Calculated properties

La2CeO4S (space group R-3m)
functional: PBEsol, quasi-harmonic to first order, at constant pressure
constant-pressure heat capacity at room temperature calculated with PBEsol: 176.0 J/(mol K)

Dy2NiAs2 (space group R-3m)
functional: PBEsol, quasi-harmonic to first order, at constant pressure, with the electrons' part, if any
constant-pressure heat capacity at room temperature calculated with PBEsol: 121.5 J/(mol K)

AgZn7 (space group Fm-3m)
functional: PBEsol, quasi-harmonic to first order, at constant pressure
constant-pressure heat capacity at room temperature calculated with PBEsol: 208.8 J/(mol K)

BeO (space group F-43m)
functional: PBEsol, quasi-harmonic to first order, at constant pressure
constant-pressure heat capacity at room temperature calculated with PBEsol: 26.2 J/(mol K)
measured: BeO (P63mc): heat capacity = 25.76 J/(mol K) (300 K)

FeAl3 (space group P42/mnm)
functional: PBEsol, quasi-harmonic to first order, at constant pressure, with the electrons' part, if any
constant-pressure heat capacity at room temperature calculated with PBEsol: 86.4 J/(mol K)

TbNiAl (space group P-62m)
functional: PBEsol, quasi-harmonic to first order, at constant pressure, with the electrons' part, if any
constant-pressure heat capacity at room temperature calculated with PBEsol: 73.2 J/(mol K)

Li4Mg3HgAs4 (space group P-43m)
functional: PBEsol, quasi-harmonic to first order, at constant pressure
constant-pressure heat capacity at room temperature calculated with PBEsol: 278 J/(mol K)

NiH (space group Fm-3m)
functional: PBEsol, quasi-harmonic to first order, at constant pressure
constant-pressure heat capacity at room temperature calculated with PBEsol: 36.0 J/(mol K)

Y4PtGa12 (space group Im-3m)
functional: PBEsol, quasi-harmonic to first order, at constant pressure, with the electrons' part, if any
constant-pressure heat capacity at room temperature calculated with PBEsol: 420 J/(mol K)

La2NiGa10 (space group I4/mmm)
functional: PBEsol, quasi-harmonic to first order, at constant pressure, with the electrons' part, if any
constant-pressure heat capacity at room temperature calculated with PBEsol: 320 J/(mol K)

KTh2Se6 (space group Immm)
functional: PBEsol, quasi-harmonic to first order, at constant pressure
constant-pressure heat capacity at room temperature calculated with PBEsol: 222.3 J/(mol K)

SmThN2 (space group R-3m)
functional: PBEsol, quasi-harmonic to first order, at constant pressure, with the electrons' part, if any
constant-pressure heat capacity at room temperature calculated with PBEsol: 90.0 J/(mol K)

K3W4O12 (space group P4/mmm)
functional: PBEsol, quasi-harmonic to first order, at constant pressure
constant-pressure heat capacity at room temperature calculated with PBEsol: 372 J/(mol K)

La7Lu (space group P63/mmc)
functional: PBEsol, quasi-harmonic to first order, at constant pressure, with the electrons' part, if any
constant-pressure heat capacity at room temperature calculated with PBEsol: 206.4 J/(mol K)

NaEr2Hg6 (space group P6/mmm)
functional: PBEsol, quasi-harmonic to first order, at constant pressure, with the electrons' part, if any
constant-pressure heat capacity at room temperature calculated with PBEsol: 238.5 J/(mol K)

IrGa2 (space group Cmcm)
functional: PBEsol, quasi-harmonic to first order, at constant pressure, with the electrons' part, if any
constant-pressure heat capacity at room temperature calculated with PBEsol: 72.6 J/(mol K)